Computed values

orthorhombic magnesium zinc arsenide Mg2ZnAs2 (Ibam) | DFT-r2SCAN | bandgap pressure coefficient αP 23.7 meV/GPa | theoretical hydrostatic deformation potential of the gap (dE_g/dlnV) -1.52 eV | theoretical direct-gap volume deformation potential aV -1.58 eV | bulk modulus (K) 64.3 GPa
amorphous Ta0.44Ti0.3Si0.21La0.05Ox | r2SCAN+rVV10 (remark: a learned potential made the glass) | Cahill–Pohl κ_min at 300 K 0.87 W/(m K) | Cahill minimum lattice thermal conductivity κ_min at high temperature 0.95 W/(m K) | longitudinal speed of sound 4.59 km s⁻¹ | transverse sound velocity 2.50 km s⁻¹
Ca4BiTe2Br (Cmme) | PET-OMat-S+D3(BJ) (machine-learned potential) | G_Hill 22.83 GPa | polycrystalline Young's modulus (Hill) 57.06 GPa | max. Γ phonon freq. (computed cell) 226.8 cm^-1 | energy relative to the I4/mmm ordering 17.20 meV/atom | ν_VRH 0.250 | aggregate compressional wave velocity VP 3.813 km s⁻¹
C12H12DyNaO12 (C2221) | r2SCAN+rVV10 (remark: 4f levels left out) | hull distance 133 meV/atom | crystal density 2.34 g cm⁻³
Pm2SiO4Se (Pbcm), temperature: 300 | DFT-r2SCAN | fractional four-phonon contribution to the inverse lifetime of heat-carrying phonons at 300 K from Boltzmann transport theory at the r2SCAN level 4.7 % | MFP below which phonons contribute 50% of κ_lat at 300 K (r²SCAN, BTE) 13.6 nm
monoclinic indium uranium selenide In2USe3 (C2/m) | r2SCAN+rVV10 | magnitude of the U spin magnetic moment with spin-orbit coupling 1.91 μB | total ms (with SOC) 1.90 μB per formula unit
rhombohedral CeZnPO (R-3m) | DFT-r2SCAN | n-type DOS effective mass 9.1 m₀ | effective conduction band density of states (300 K) 6.9e+20 cm^-3 | energy difference from the first conduction band to the next with the same spin 0.00 eV | effective mass of a hole (m*h) 29 m₀ | density of states effective mass of holes 18 m₀ | valence-band effective DOS at 300 K 2e+21 cm^-3
trigonal K2Np(PO4)2 (P-3) | DFT-r2SCAN | hull distance 0.0 meV/atom | cohesive energy (E_coh) 5.52 eV/atom | crystal density 3.82 g cm⁻³ | energy of formation including the spin-orbit interaction -2.786 eV/atom
triclinic nickel osmium oxide Ni19OsO20 (P-1) | r2SCAN+U | cell volume per atom 9.3 Å³ per atom
Sc2OsSi (Fm-3m) | r2SCAN+rVV10 | heat of formation -0.53 eV/atom
RbCoF3 (Pm-3m) | r2SCAN+U | occupation n_4p per Rb atom 6.0 | rubidium 4p band centre (filled states only, valence band top at zero) -8.54 eV | occupation n_3d per Co atom 7.1 | cobalt 3d band centre (filled states only, valence band top at zero) -2.16 eV | occupation n_2p per F atom 5.8 | fluorine 2p band centre (filled states only, valence band top at zero) -3.43 eV
CaAgSiGe2 (I4mm) | DFT-PBEsol (remark: without LO-TO splitting) | maximum zone-center phonon frequency (no LO-TO splitting) 343 cm^-1